When NiBi₂O₆ (Pnnm) is calculated with r²SCAN+U, the electron mass (along b) is 1.1 m_e, the electron mass (along c) is 1.4 m_e and the electron mass (along a) is 1.5 m_e.
We ran r2SCAN on BiLuCa₂O₆ (P2₁/c) and found that its electron mass (along b) is 0.61 m_e, its electron mass (at 12° from the normal to the ab plane) is 0.70 m_e and its electron mass (at 12° from a) is 0.95 m_e.
We ran r²SCAN+rVV10 on CdGdFrSe₃ (Cmcm) and found that its electron mass (along c) is 18 m_e and its electron mass (along a) is 26 m_e.
We ran r²SCAN+rVV10 on YNdI₆ (C2) and found that its electron mass (along b) is 0.65 m_e, its electron mass (at 9° from [101]) is 0.77 m_e and its electron mass (at 10° from [10−1]) is 1.5 m_e.
When Cs₈As₂Se (Immm) is calculated with r²SCAN+rVV10, the electron mass (along c) is 0.33 m_e, the electron mass (along a) is 0.37 m_e and the electron mass (along b) is 0.38 m_e.
When K2PbCdO4 (P2/m) is calculated with r2SCAN, the electron mass (at 14° from a) is 0.35 m_e, the electron mass (along b) is 0.36 m_e and the electron mass (at 14° from the normal to the ab plane) is 0.47 m_e.
We ran r2SCAN on Hg2Zn2O2(SO4)2·H2O (Pbcm) and found that its electron mass (along b) is 0.43 m_e, its electron mass (along a) is 0.44 m_e and its electron mass (along c) is 0.84 m_e.
When AuLa₃S₆ (P-1) is calculated with r²SCAN+rVV10, the electron mass (at 15° from b) is 0.75 m_e, the electron mass (at 3° from c) is 1.9 m_e and the electron mass (at 15° from the normal to the bc plane) is 7.0 m_e.
When AuPd₂F₁₁ (Ibam) is calculated with r²SCAN+rVV10, the electron mass (along c) is 4.6 m_e, the electron mass (along b) is 14 m_e and the electron mass (along a) is 22 m_e.
We ran r2SCAN on RhCsTeO₆ (P312) and found that its electron mass (in the ab plane) is 17 m_e and its electron mass (along c) is 11 m_e.
We ran r²SCAN+rVV10 on C₄H₁₈N₂O₉P₂ (P-1) and found that its electron mass (at 21° from the normal to the ab plane) is 0.69 m_e, its electron mass (at 23° from the normal to the ac plane) is 1.0 m_e and its electron mass (at 11° from a) is 1.5 m_e.
We ran r2SCAN on Sn₂InCsF₈ (P-1) and found that its electron mass (at 20° from [1−10]) is 0.46 m_e, its electron mass (at 24° from [11−1]) is 0.82 m_e and its electron mass (at 6° from [111]) is 3.6 m_e.
When CdZrCl6 (P-31m) is calculated with r²SCAN+rVV10, the electron mass (in the ab plane) is 16 m_e and the electron mass (along c) is 2.7 m_e.
When ScCoSr₂O₅ (P2₁) is calculated with r²SCAN+U, the electron mass (along b) is 37 m_e.
When Rb₂SbClF₆ (C2/m) is calculated with r2SCAN, the electron mass (along b) is 1.0 m_e, the electron mass (at 18° from a) is 1.1 m_e and the electron mass (at 18° from the normal to the ab plane) is 1.2 m_e.
We ran r²SCAN+U+rVV10 on VF4 (I4/mmm) and found that its electron mass (in the ab plane) is 31 m_e and its electron mass (along c) is 21 m_e.
When C₃₀H₂₄CdN₄O₈ (P-1) is calculated with r²SCAN+rVV10, the electron mass (at 22° from b) is 3.4 m_e and the electron mass (at 8° from c) is 11 m_e.
When Pd₂BaS₄ (P2₁/m) is calculated with r2SCAN, the electron mass (at 10° from the normal to the bc plane) is 0.47 m_e, the electron mass (at 10° from c) is 1.4 m_e and the electron mass (along b) is 1.4 m_e.
We ran r2SCAN on Pr₂H₂SeS (P-3m1) and found that its electron mass (in the ab plane) is 0.34 m_e and its electron mass (along c) is 0.55 m_e.
When RbNaCdCl4 (P21/m) is calculated with r²SCAN+rVV10, the electron mass (along b) is 0.49 m_e, the electron mass (at 6° from [101]) is 0.52 m_e and the electron mass (at 8° from [10−1]) is 0.53 m_e.
When HfCu₂RbCl₈ (P-1) is calculated with r²SCAN+rVV10, the electron mass (at 2° from b) is 5.8 m_e and the electron mass (at 12° from [10−1]) is 42 m_e.
When C₁₃H₁₃NO₃S (P2₁) is calculated with r²SCAN+rVV10, the electron mass (along a) is 2.6 m_e and the electron mass (along b) is 21 m_e.
We ran r²SCAN+U on 2H-FeCuO₂ and found that its electron mass (in the ab plane) is 2.2 m_e.
When VMg₂O₄ (I4₁/amd) is calculated with r²SCAN+U, the electron mass (in the ab plane) is 4.6 m_e and the electron mass (along c) is 21 m_e.
When RbAsClF₃ (P-1) is calculated with r2SCAN, the electron mass (at 12° from a) is 2.7 m_e and the electron mass (at 16° from the normal to the ac plane) is 14 m_e.
When Au₂BaO₄ (I4₁/a) is calculated with r2SCAN, the electron mass (in the ab plane) is 5.6 m_e and the electron mass (along c) is 4.1 m_e.
We ran r²SCAN+rVV10 on Tl4SiS4 (Cc) and found that its electron mass (along b) is 0.59 m_e, its electron mass (at 12° from [101]) is 0.68 m_e and its electron mass (at 18° from [10−1]) is 1.6 m_e.
When C₆H₄CdN₄S₂ (P2₁/m) is calculated with r²SCAN+rVV10, the electron mass (at 11° from [10−1]) is 2.8 m_e, the electron mass (at 22° from the normal to the bc plane) is 7.2 m_e and the electron mass (along b) is 12 m_e.
We ran r2SCAN on SrZrO3 (C2/m) and found that its electron mass (at 5° from a) is 0.43 m_e, its electron mass (along b) is 0.61 m_e and its electron mass (at 5° from the normal to the ab plane) is 0.62 m_e.
We ran r²SCAN+rVV10 on KPuSnS3 (P21/m) and found that its electron mass (along b) is 3.6 m_e and its electron mass (along [101]) is 21 m_e.
When Zn₂NaCs₃Cl₈ (P-3m1) is calculated with r²SCAN+rVV10, the electron mass (in the ab plane) is 0.43 m_e and the electron mass (along c) is 0.45 m_e.
When CeRa₂S₄ (Pbam) is calculated with r²SCAN+rVV10, the electron mass (along c) is 24 m_e.